Mg<sub>2</sub>SnSiN<sub>4</sub> (I-4, No. 82) ((001) in-plane biaxial strain of -1.5%) was studied in HSE, where its calculated electronic band gap equals 3.5 eV.